InGaZnO4 glass, O_i by DFT-HSE06 (remark: this method missed its lab check; a learned potential made the glass; often inside a band) -> site-to-site standard deviation of the vertical transition level (+1 → 0) relative to the valence band maximum 0.37 eV, site-to-site standard deviation of the vertical transition level (-1 → -2) relative to the valence band maximum 0.51 eV
amorphous Y2O3, interstitial B by DFT-HSE06 (remark: this method missed its lab check; a learned potential made the glass) -> site-to-site standard deviation of the vertical transition level (+1 → +2) relative to the valence band maximum 0.27 eV
glassy Si33.33O66.67 (at.%), Si-on-O antisite (Si_O) by DFT-HSE06 (remark: this method missed its lab check; a learned potential made the glass; HSE06 spreads holes too much in silica) -> site-to-site standard deviation of the vertical transition level (+2 → +1) relative to the valence band maximum 0.87 eV, site-to-site standard deviation of the vertical transition level (+1 → +2) relative to the valence band maximum 0.50 eV, site-to-site standard deviation of the vertical transition level (+1 → 0) relative to the valence band maximum 0.31 eV, site-to-site standard deviation of the vertical transition level (0 → +1) relative to the valence band maximum 0.57 eV, site-to-site standard deviation of the vertical transition level (-1 → 0) relative to the valence band maximum 0.34 eV, site-to-site standard deviation of the vertical transition level (-2 → -1) relative to the valence band maximum 0.42 eV
glassy Zr16.67Si16.67O66.67 (at.%), Fe on the Si site (Fe_Si) by DFT-HSE06 (remark: this method missed its lab check; a learned potential made the glass) -> site-to-site standard deviation of the vertical transition level (0 → -1) relative to the valence band maximum 0.29 eV, site-to-site standard deviation of the vertical transition level (-1 → 0) relative to the valence band maximum 0.14 eV, site-to-site standard deviation of the vertical transition level (-1 → -2) relative to the valence band maximum 0.14 eV, site-to-site standard deviation of the vertical transition level (-2 → -1) relative to the valence band maximum 0.36 eV
glassy Al28.57Mg14.29O57.14 (at.%), Zr on the Al site (Zr_Al) by DFT-HSE06 (remark: this method missed its lab check; a learned potential made the glass) -> site-to-site standard deviation of the vertical transition level (0 → +1) relative to the valence band maximum 0.91 eV
glassy La20Al20O60 (at.%), Fe on the Al site (Fe_Al) by DFT-HSE06 (remark: this method missed its lab check; a learned potential made the glass; only 3 of 6 sites gave a value; often inside a band) -> site-to-site standard deviation of the vertical transition level (0 → +1) relative to the valence band maximum 0.11 eV
amorphous Zr2Al2O7, Si on O's site by DFT-HSE06 (remark: this method missed its lab check; a learned potential made the glass) -> site-to-site standard deviation of the vertical transition level (+1 → +2) relative to the valence band maximum 0.50 eV, site-to-site standard deviation of the vertical transition level (+1 → 0) relative to the valence band maximum 0.26 eV, site-to-site standard deviation of the vertical transition level (0 → +1) relative to the valence band maximum 0.55 eV, site-to-site standard deviation of the vertical transition level (-1 → 0) relative to the valence band maximum 1.00 eV, site-to-site standard deviation of the vertical transition level (-2 → -1) relative to the valence band maximum 0.68 eV